{"compound": "Zr₃SiN", "space_group": "Cmcm", "method": "r2SCAN", "elastic modulus c44 [GPa]": 96.3, "elastic modulus c55 [GPa]": 128, "elastic modulus c66 [GPa]": 140}
{"compound": "LaY₃Pd₄", "space_group": "Pm", "method": "r2SCAN", "elastic modulus c11 [GPa]": 123, "elastic modulus c12 [GPa]": 83.0, "elastic modulus c13 [GPa]": 59.5, "elastic modulus c22 [GPa]": 116, "elastic modulus c23 [GPa]": 72.9, "elastic modulus c33 [GPa]": 101}
{"compound": "La₃NiPt", "space_group": "P2₁/m", "method": "r2SCAN", "elastic modulus c44 [GPa]": 19.3, "elastic modulus c55 [GPa]": 19.2, "elastic modulus c66 [GPa]": 15.0, "elastic modulus c15 [GPa]": -5.8, "elastic modulus c25 [GPa]": -0.4, "elastic modulus c35 [GPa]": -8.8}
{"compound": "Ag₅S", "space_group": "Cmmm", "method": "r2SCAN", "elastic modulus c44 [GPa]": 24.0, "elastic modulus c55 [GPa]": 36.4, "elastic modulus c66 [GPa]": 21.7}
{"compound": "Nb₇Mo", "space_group": "P4/mmm", "method": "r2SCAN", "elastic modulus c11 [GPa]": 278, "elastic modulus c12 [GPa]": 141, "elastic modulus c13 [GPa]": 141, "elastic modulus c33 [GPa]": 269, "elastic modulus c44 [GPa]": 16.5, "elastic modulus c66 [GPa]": 18.1}
{"compound": "Ce2Br5", "space_group": "P21/m", "method": "r²SCAN+U", "elastic modulus c46 [GPa]": -3.5}
{"compound": "Nb₂S", "space_group": "C2/m", "method": "r2SCAN", "elastic modulus c11 [GPa]": 210, "elastic modulus c12 [GPa]": 87.3, "elastic modulus c13 [GPa]": 92.3, "elastic modulus c22 [GPa]": 267, "elastic modulus c23 [GPa]": 96.3, "elastic modulus c33 [GPa]": 234}
{"compound": "Ag₄SnBi", "space_group": "F4̄3m", "method": "r2SCAN", "elastic modulus c11 [GPa]": 93.7, "elastic modulus c12 [GPa]": 69.7, "elastic modulus c44 [GPa]": 24.9}
{"compound": "SrAsO₃", "space_group": "P1", "method": "r2SCAN", "elastic modulus c24 [GPa]": -5.4, "elastic modulus c25 [GPa]": -2.4, "elastic modulus c26 [GPa]": 5.9, "elastic modulus c34 [GPa]": -12.4, "elastic modulus c35 [GPa]": 3.7, "elastic modulus c36 [GPa]": -3.0}
{"compound": "Ba4CaSb3O12", "space_group": "Im-3m", "method": "r2SCAN", "elastic modulus c11 [GPa]": 251, "elastic modulus c12 [GPa]": 71.8, "elastic modulus c44 [GPa]": 77.6}
{"compound": "ScPd8", "space_group": "I4/mmm", "method": "r2SCAN", "elastic modulus c11 [GPa]": 266, "elastic modulus c12 [GPa]": 98.7, "elastic modulus c13 [GPa]": 154, "elastic modulus c33 [GPa]": 211, "elastic modulus c44 [GPa]": 82.2, "elastic modulus c66 [GPa]": 29.5}
{"compound": "C₁₂H₈F₁₂I₂N₂", "space_group": "P1̄", "method": "r²SCAN+rVV10", "elastic modulus c44 [GPa]": 12.8, "elastic modulus c55 [GPa]": 5.2, "elastic modulus c66 [GPa]": 4.5, "elastic modulus c14 [GPa]": 4.3, "elastic modulus c15 [GPa]": -1.8, "elastic modulus c16 [GPa]": -1.5}
{"compound": "Pd₂Pt₃B₂", "space_group": "C2/m", "method": "r2SCAN", "elastic modulus c11 [GPa]": 235, "elastic modulus c12 [GPa]": 172, "elastic modulus c13 [GPa]": 178, "elastic modulus c22 [GPa]": 304, "elastic modulus c23 [GPa]": 148, "elastic modulus c33 [GPa]": 180}
{"compound": "Y₂InSn", "space_group": "P2₁/m", "method": "r2SCAN", "elastic modulus c46 [GPa]": 15.1}
{"compound": "La2Ir2In", "space_group": "C2/c", "method": "r2SCAN", "elastic modulus c44 [GPa]": 16.0, "elastic modulus c55 [GPa]": 15.5, "elastic modulus c66 [GPa]": 29.3, "elastic modulus c15 [GPa]": -0.2, "elastic modulus c25 [GPa]": -1.8, "elastic modulus c35 [GPa]": -4.7}
{"compound": "Ca₇Sn₂GeN₂", "space_group": "Cmmm", "method": "r2SCAN", "elastic modulus c11 [GPa]": 117, "elastic modulus c12 [GPa]": 27.1, "elastic modulus c13 [GPa]": 23.2, "elastic modulus c22 [GPa]": 92.7, "elastic modulus c23 [GPa]": 25.7, "elastic modulus c33 [GPa]": 114}
{"compound": "Mg₂Pt₃In₂", "space_group": "R3̄m", "method": "r2SCAN", "elastic modulus c11 [GPa]": 203, "elastic modulus c12 [GPa]": 115, "elastic modulus c13 [GPa]": 74.7, "elastic modulus c33 [GPa]": 163, "elastic modulus c44 [GPa]": 49.9, "elastic modulus c14 [GPa]": -3.9}
{"compound": "V₃C", "space_group": "Cmcm", "method": "r2SCAN", "elastic modulus c44 [GPa]": 149, "elastic modulus c55 [GPa]": 185, "elastic modulus c66 [GPa]": 115}
{"compound": "Hf₂Cu₂In", "space_group": "P4/mbm", "method": "r2SCAN", "elastic modulus c11 [GPa]": 220, "elastic modulus c12 [GPa]": 68.5, "elastic modulus c13 [GPa]": 125, "elastic modulus c33 [GPa]": 139, "elastic modulus c44 [GPa]": 95.6, "elastic modulus c66 [GPa]": 81.6}
{"compound": "C₈H₃₂N₄O₁₆P₄", "space_group": "P1̄", "method": "r²SCAN+rVV10", "elastic modulus c24 [GPa]": 0.5, "elastic modulus c25 [GPa]": -5.4, "elastic modulus c26 [GPa]": 5.2, "elastic modulus c34 [GPa]": -1.2, "elastic modulus c35 [GPa]": -8.5, "elastic modulus c36 [GPa]": 2.5}
{"compound": "In₄AlS₆", "space_group": "Cc", "method": "r²SCAN+rVV10", "elastic modulus c46 [GPa]": -1.6}
{"compound": "olivine-type CaYGaO₄", "method": "r2SCAN", "elastic modulus c11 [GPa]": 192, "elastic modulus c12 [GPa]": 88.0, "elastic modulus c13 [GPa]": 95.2, "elastic modulus c22 [GPa]": 196, "elastic modulus c23 [GPa]": 88.5, "elastic modulus c33 [GPa]": 234}
{"compound": "C8H8AgN3O3", "space_group": "P-1", "method": "r²SCAN+rVV10", "elastic modulus c11 [GPa]": 24.0, "elastic modulus c12 [GPa]": 11.1, "elastic modulus c13 [GPa]": 19.1, "elastic modulus c22 [GPa]": 38.3, "elastic modulus c23 [GPa]": 24.9, "elastic modulus c33 [GPa]": 50.2}
{"compound": "Ca₃Ni₂", "space_group": "Cmmm", "method": "r2SCAN", "elastic modulus c11 [GPa]": 68.9, "elastic modulus c12 [GPa]": 22.3, "elastic modulus c13 [GPa]": 18.5, "elastic modulus c22 [GPa]": 41.5, "elastic modulus c23 [GPa]": 26.8, "elastic modulus c33 [GPa]": 58.8}